Crystal; Space group; Theory; ΔE_f [eV/atom]; expt.
orthorhombic ScHf2Rh2; Cmcm; DFT-r2SCAN; -0.8; -
monoclinic VF4; P2_1/c; r2SCAN+U+rVV10; -3.0; formation enthalpy = -335.4 kcal/mol (298 K)